Q: What does DFT-r2SCAN give for Co2Zn3Ga7 [C2/c]?
A: The number of 4p electrons per gallium atom in filled states is 2.3 and the Ga 4p-band center vs. E_F (occupied states) is -4.10 eV.

Q: What does DFT-r2SCAN give for EuPdAl4Si2 [P4/mmm]?
A: The number of 5d electrons per europium atom in filled states is 1.9, the Eu 5d-band center vs. E_F (occupied states) is -3.89 eV, the number of 4f electrons per europium atom in filled states is 6.8, the Eu 4f-band center vs. E_F (occupied states) is -0.73 eV, the number of 4d electrons per palladium atom in filled states is 9.3 and the Pd 4d-band center vs. E_F (occupied states) is -5.00 eV.

Task: estimate the DFT-r2SCAN result for Ni2Ru [C2/m].
Answer: number of 3d electrons per nickel atom in filled states 8.8, Ni 3d-band center vs. E_F (occupied states) -2.22 eV, number of 4d electrons per ruthenium atom in filled states 7.3 and Ru 4d-band center vs. E_F (occupied states) -3.39 eV

Q: What does DFT-r2SCAN give for Ti5AuGa2 [I4/mcm]?
A: The number of 4p electrons per gallium atom in filled states is 2.7 and the Ga 4p-band center vs. E_F (occupied states) is -2.43 eV.

Q: What does DFT-r2SCAN give for Zr3RhIr2Zn3 [P-62m]?
A: The number of 4d electrons per zirconium atom in filled states is 3.2, the Zr 4d-band center vs. E_F (occupied states) is -2.61 eV, the number of 4d electrons per rhodium atom in filled states is 8.6, the Rh 4d-band center vs. E_F (occupied states) is -2.54 eV, the number of 5d electrons per iridium atom in filled states is 8.1 and the Ir 5d-band center vs. E_F (occupied states) is -3.11 eV.

Task: estimate the DFT-r2SCAN result for Ti3Zn2N [P4_132].
Answer: number of 3d electrons per titanium atom in filled states 2.9, Ti 3d-band center vs. E_F (occupied states) -1.85 eV, number of 3d electrons per zinc atom in filled states 9.9, Zn 3d-band center vs. E_F (occupied states) -7.30 eV, number of 2p electrons per nitrogen atom in filled states 4.2 and N 2p-band center vs. E_F (occupied states) -4.77 eV

Q: What does r²SCAN+rVV10 give for C11H16N2O3 [P-1]?
A: The number of 2p electrons per carbon atom in filled states is 2.7, the carbon 2p band centre (filled states only, valence band top at zero) is -4.53 eV, the number of 1s electrons per hydrogen atom in filled states is 0.7, the hydrogen 1s band centre (filled states only, valence band top at zero) is -4.79 eV, the number of 2p electrons per oxygen atom in filled states is 4.6 and the oxygen 2p band centre (filled states only, valence band top at zero) is -3.20 eV.

Q: What does DFT-r2SCAN give for YMg4Rh [Pmma]?
A: The number of 4d electrons per yttrium atom in filled states is 2.4, the Y 4d-band center vs. E_F (occupied states) is -1.47 eV, the number of 4d electrons per rhodium atom in filled states is 8.9 and the Rh 4d-band center vs. E_F (occupied states) is -2.33 eV.

Q: What does DFT-r2SCAN give for TmFe4Ge2 [Pnnm]?
A: The number of 5d electrons per thulium atom in filled states is 2.4, the Tm 5d-band center vs. E_F (occupied states) is -2.68 eV, the number of 3d electrons per iron atom in filled states is 6.8, the Fe 3d-band center vs. E_F (occupied states) is -2.46 eV, the number of 4s electrons per germanium atom in filled states is 1.4 and the Ge 4s-band center vs. E_F (occupied states) is -9.49 eV.

Task: estimate the DFT-r2SCAN result for Ta4Mo5 [I4/mmm].
Answer: number of 5d electrons per tantalum atom in filled states 4.0, Ta 5d-band center vs. E_F (occupied states) -2.07 eV, number of 4d electrons per molybdenum atom in filled states 5.2 and Mo 4d-band center vs. E_F (occupied states) -2.32 eV

Task: estimate the r²SCAN+rVV10 result for Ba2PdP [P2_1/m].
Answer: number of 5p electrons per barium atom in filled states 6.0, Ba 5p-band center vs. E_F (occupied states) -14.16 eV, number of 4d electrons per palladium atom in filled states 9.5, Pd 4d-band center vs. E_F (occupied states) -3.18 eV, number of 3p electrons per phosphorus atom in filled states 4.6 and P 3p-band center vs. E_F (occupied states) -2.70 eV

Q: What does DFT-r2SCAN give for Y4Ir13Si9 [Pmmn]?
A: The number of 4d electrons per yttrium atom in filled states is 2.1, the Y 4d-band center vs. E_F (occupied states) is -3.17 eV, the number of 5d electrons per iridium atom in filled states is 8.1, the Ir 5d-band center vs. E_F (occupied states) is -3.47 eV, the number of 3p electrons per silicon atom in filled states is 2.8 and the Si 3p-band center vs. E_F (occupied states) is -4.73 eV.

Task: estimate the DFT-r2SCAN result for TiMn4Co10Ga5 [R-3m].
Answer: number of 4s electrons per gallium atom in filled states 1.2, Ga 4s-band center vs. E_F (occupied states) -7.57 eV, number of 4p electrons per gallium atom in filled states 2.7 and Ga 4p-band center vs. E_F (occupied states) -3.72 eV

Q: What does DFT-r2SCAN give for YPt4CuGa2 [R-3m]?
A: The number of 4d electrons per yttrium atom in filled states is 1.9, the Y 4d-band center vs. E_F (occupied states) is -2.41 eV, the number of 5d electrons per platinum atom in filled states is 9.1, the Pt 5d-band center vs. E_F (occupied states) is -3.41 eV, the number of 3d electrons per copper atom in filled states is 9.7 and the Cu 3d-band center vs. E_F (occupied states) is -2.67 eV.

Q: What does DFT-r2SCAN give for Sr2CuAu3Ga4 [P-4m2]?
A: The number of 3d electrons per copper atom in filled states is 9.7, the Cu 3d-band center vs. E_F (occupied states) is -3.03 eV, the number of 5d electrons per gold atom in filled states is 9.6, the Au 5d-band center vs. E_F (occupied states) is -5.17 eV, the number of 4s electrons per gallium atom in filled states is 1.4 and the Ga 4s-band center vs. E_F (occupied states) is -6.30 eV.

Task: estimate the DFT-r2SCAN result for La8FeCo2 [C2/m].
Answer: number of 5d electrons per lanthanum atom in filled states 2.3, La 5d-band center vs. E_F (occupied states) -1.37 eV, number of 4f electrons per lanthanum atom in filled states 0.2, La 4f-band center vs. E_F (occupied states) -1.28 eV, number of 3d electrons per iron atom in filled states 7.0 and Fe 3d-band center vs. E_F (occupied states) -1.48 eV